First-principles data

formula & space group & case & theory & Seebeck coefficient with 10¹⁹ electrons per cm³ at 600 K from the bands alone [μV/K] & conductivity mass with 10¹⁹ electrons per cm³ at 600 K [mₑ] & complexity factor with 10¹⁹ electrons per cm³ at 600 K & peak power factor with electrons at 600 K for 10 fs [μW/(cm K²)] & peak power factor with electrons at 600 K for 10 fs along the best axis [μW/(cm K²)] & ratio of the best axis's peak power factor with electrons at 600 K to the worst axis's at that doping \\
\hline
Cu$_{2}$HgSiS$_{4}$ & Pmn2$_{1}$ & temperature: 600, bands: hse06, doping: 19 & Boltzmann transport at a constant relaxation time (r2SCAN's bands fitted to HSE06's, with spin-orbit coupling) & -216 & 0.28 & 0.9 & 5.5 & 8.5 & 3.5 \\